First-principles data

- LaCr4Se8 in R-3m: r²SCAN max. phonon frequency 281 1/cm, mean phonon frequency 155 1/cm, Debye temperature θ_D from the average phonon frequency 297 K, widest phononic band gap 10 1/cm, energy of zero-point lattice vibrations 28.8 meV atom⁻¹, mass-specific isochoric heat capacity at 298 K 0.314 kJ/(kg K)
- VZrSi₂O₇ in C2: r2SCAN+U max. phonon frequency 1240 1/cm, highest longitudinal-optic mode frequency at the Brillouin zone centre 1240 1/cm, mean phonon frequency 467 1/cm, Debye temperature θ_D from the average phonon frequency 896 K, widest phononic band gap 133 1/cm, energy of zero-point lattice vibrations 86.9 meV atom⁻¹
- Cr₂Cu₂O₇ in C2/c: r2SCAN+U (remark: has imaginary modes; may be too low, without LO-TO splitting) max. phonon frequency 917 1/cm
- TiLaGe₃ in P6₃/mmc: r²SCAN max. phonon frequency 292 1/cm, mean phonon frequency 165 1/cm, Debye temperature θ_D from the average phonon frequency 317 K, widest phononic band gap 6 1/cm, energy of zero-point lattice vibrations 30.8 meV atom⁻¹, mass-specific isochoric heat capacity at 298 K 0.290 kJ/(kg K)
- thenardite (Na₂SO₄) in Fddd: r²SCAN max. phonon frequency 1202 1/cm, highest longitudinal-optic mode frequency at the Brillouin zone centre 1201 1/cm, mean phonon frequency 435 1/cm, Debye temperature θ_D from the average phonon frequency 835 K, widest phononic band gap 338 1/cm, energy of zero-point lattice vibrations 81.0 meV atom⁻¹
- Mn₂Ag₂GeS₆ in C2/m: r²SCAN (remark: may be too low, without LO-TO splitting) max. phonon frequency 357 1/cm
- AlV₄C₃ MAX phase: r²SCAN max. phonon frequency 753 1/cm, mean phonon frequency 420 1/cm, Debye temperature θ_D from the average phonon frequency 806 K, widest phononic band gap 134 1/cm, energy of zero-point lattice vibrations 78.2 meV atom⁻¹, mass-specific isochoric heat capacity at 298 K 0.530 kJ/(kg K)
- KCN₇ in P2₁/c: r²SCAN max. phonon frequency 2276 1/cm, highest longitudinal-optic mode frequency at the Brillouin zone centre 2276 1/cm, mean phonon frequency 642 1/cm, Debye temperature θ_D from the average phonon frequency 1232 K, widest phononic band gap 720 1/cm, energy of zero-point lattice vibrations 119.4 meV atom⁻¹
- Rh₂KAs₂ in I4/mmm: r²SCAN max. phonon frequency 278 1/cm, mean phonon frequency 164 1/cm, Debye temperature θ_D from the average phonon frequency 315 K, widest phononic band gap 35 1/cm, energy of zero-point lattice vibrations 30.5 meV atom⁻¹, mass-specific isochoric heat capacity at 298 K 0.297 kJ/(kg K)
- TiMnBi₂O₆ in R3: r2SCAN+U max. phonon frequency 671 1/cm, highest longitudinal-optic mode frequency at the Brillouin zone centre 671 1/cm, mean phonon frequency 295 1/cm, Debye temperature θ_D from the average phonon frequency 565 K, widest phononic band gap 16 1/cm, energy of zero-point lattice vibrations 54.8 meV atom⁻¹
- BaSb₂S₄ in P2₁/c: r2SCAN+rVV10 max. phonon frequency 356 1/cm, highest longitudinal-optic mode frequency at the Brillouin zone centre 350 1/cm, mean phonon frequency 162 1/cm, Debye temperature θ_D from the average phonon frequency 312 K, widest phononic band gap 8 1/cm, energy of zero-point lattice vibrations 30.2 meV atom⁻¹
- Cr₂Na₂O₇ in P1̄: r²SCAN max. phonon frequency 1050 1/cm, highest longitudinal-optic mode frequency at the Brillouin zone centre 1047 1/cm, mean phonon frequency 383 1/cm, Debye temperature θ_D from the average phonon frequency 734 K, widest phononic band gap 223 1/cm, energy of zero-point lattice vibrations 71.2 meV atom⁻¹
- Li2ZnCl4 in Pnma: r²SCAN max. phonon frequency 370 1/cm, highest longitudinal-optic mode frequency at the Brillouin zone centre 370 1/cm, mean phonon frequency 179 1/cm, Debye temperature θ_D from the average phonon frequency 342 K, widest phononic band gap 0 1/cm, energy of zero-point lattice vibrations 33.2 meV atom⁻¹
- NH₄F·NH₃ in Pca2₁: r2SCAN+rVV10 max. phonon frequency 3514 1/cm, highest longitudinal-optic mode frequency at the Brillouin zone centre 3514 1/cm, mean phonon frequency 1329 1/cm, Debye temperature θ_D from the average phonon frequency 2550 K, widest phononic band gap 837 1/cm, energy of zero-point lattice vibrations 247.2 meV atom⁻¹
- wurtzite InAs in P63mc: r2SCAN+rVV10 (remark: may be too low, without LO-TO splitting) max. phonon frequency 230 1/cm
- InPdAgO₄ in Imma: r²SCAN max. phonon frequency 585 1/cm, highest longitudinal-optic mode frequency at the Brillouin zone centre 577 1/cm, mean phonon frequency 327 1/cm, Debye temperature θ_D from the average phonon frequency 628 K, widest phononic band gap 0 1/cm, energy of zero-point lattice vibrations 60.9 meV atom⁻¹
- Cd₃HgO₄ in Pmn2₁: r²SCAN (remark: may be too low, without LO-TO splitting) max. phonon frequency 486 1/cm
- PtNa₂H₄ in I4/mmm: r²SCAN max. phonon frequency 2109 1/cm, mean phonon frequency 696 1/cm, Debye temperature θ_D from the average phonon frequency 1334 K, widest phononic band gap 775 1/cm, energy of zero-point lattice vibrations 129.3 meV atom⁻¹, mass-specific isochoric heat capacity at 298 K 0.411 kJ/(kg K)
- V₂Cs₃Br₉ in P6₃/mmc: r2SCAN+U+rVV10 max. phonon frequency 293 1/cm, highest longitudinal-optic mode frequency at the Brillouin zone centre 293 1/cm, mean phonon frequency 108 1/cm, Debye temperature θ_D from the average phonon frequency 208 K, widest phononic band gap 61 1/cm, energy of zero-point lattice vibrations 20.2 meV atom⁻¹
- YbCN₃H₃ in P6₃/m: r²SCAN (remark: may be too low, without LO-TO splitting) max. phonon frequency 3410 1/cm
- BeHgS₂ in Pna2₁: r²SCAN max. phonon frequency 581 1/cm, highest longitudinal-optic mode frequency at the Brillouin zone centre 581 1/cm, mean phonon frequency 265 1/cm, Debye temperature θ_D from the average phonon frequency 508 K, widest phononic band gap 121 1/cm, energy of zero-point lattice vibrations 49.2 meV atom⁻¹
- L12 Pd₃Sc in Pm3̄m: r²SCAN max. phonon frequency 216 1/cm, mean phonon frequency 145 1/cm, Debye temperature θ_D from the average phonon frequency 278 K, widest phononic band gap 0 1/cm, energy of zero-point lattice vibrations 27.0 meV atom⁻¹, mass-specific isochoric heat capacity at 298 K 0.262 kJ/(kg K)
- AuRbCl₄ in C2/c: r2SCAN+rVV10 max. phonon frequency 364 1/cm, highest longitudinal-optic mode frequency at the Brillouin zone centre 360 1/cm, mean phonon frequency 151 1/cm, Debye temperature θ_D from the average phonon frequency 290 K, widest phononic band gap 125 1/cm, energy of zero-point lattice vibrations 28.1 meV atom⁻¹
- Ni₅O₈ in R3̄m: r2SCAN+U max. phonon frequency 678 1/cm, highest longitudinal-optic mode frequency at the Brillouin zone centre 671 1/cm, mean phonon frequency 435 1/cm, Debye temperature θ_D from the average phonon frequency 834 K, widest phononic band gap 0 1/cm, energy of zero-point lattice vibrations 80.8 meV atom⁻¹
- Cr₂Ga₄O₉ in P3̄c1: r2SCAN+U max. phonon frequency 712 1/cm, mean phonon frequency 400 1/cm, Debye temperature θ_D from the average phonon frequency 768 K, widest phononic band gap 0 1/cm, energy of zero-point lattice vibrations 74.4 meV atom⁻¹, mass-specific isochoric heat capacity at 298 K 0.516 kJ/(kg K)
- Ba₅Sb₄ in Cmce: r2SCAN+rVV10 max. phonon frequency 159 1/cm, mean phonon frequency 81 1/cm, Debye temperature θ_D from the average phonon frequency 156 K, widest phononic band gap 24 1/cm, energy of zero-point lattice vibrations 15.1 meV atom⁻¹, mass-specific isochoric heat capacity at 298 K 0.189 kJ/(kg K)